Crystal  Symmetry  Functional  Remark  Result
Be4 Cd1 Te5  #119  r²SCAN+rVV10  doubtful: it includes the strain energy of another functional's geometry  formation energy -0.4 eV/atom
Ba2SiO4  Pnma  r2SCAN  has imaginary modes  static dielectric constant 11
Bi2 Gd1 Li2 Na1  #164  r2SCAN  -  electron density of states mass 1.1 m_e; effective density of conduction states at 300 K 3e+19 per cm³; distance to the next conduction band of its spin 0.00 eV; hole mass 0.29 m_e; hole density of states mass 0.61 m_e; effective density of valence states at 300 K 1.2e+19 per cm³
Cl7 Nb3 Te1  #164  r²SCAN+rVV10  -  electrons per atom (filled shells, Nb 4d) 3.9; band centre from the valence band top (filled shells, Nb 4d) -2.73 eV; electrons per atom (filled shells, Te 5s) 1.8; band centre from the valence band top (filled shells, Te 5s) -10.55 eV; electrons per atom (filled shells, Te 5p) 4.0; band centre from the valence band top (filled shells, Te 5p) -2.00 eV
C18H6Mg3O12  R-3  r²SCAN+rVV10  -  elastic constant (C15) 5.1 GPa
Br6 Pb2 Sn1  #12  r²SCAN+rVV10  -  volume 35 Å³/atom
C17H14Cl2O3  #2  r²SCAN+rVV10  -  mean electron effective mass 11.00 m_e
O9 Pb1 Sn4  #5  HSE06  -  lowest optical phonon at the zone centre (negative if imaginary) 35.15 cm⁻¹